Computed values

[r2SCAN with HSE06 band edges] ZnWN2 (space group P63/mmc, hexagonal), Zn_W: transition level above valence band (-1/-2) = 0.10 eV, transition level below conduction band (-1/-2) = 0.86 eV